Computed values

BaHoCo4O7 [No. 36] / r²SCAN+U / largest local spin moment inside an atomic sphere, neglecting 4f moments: 2.77 μB / energy of the lowest competing magnetic order relative to the lowest altermagnetic order: -11 meV per magnetic atom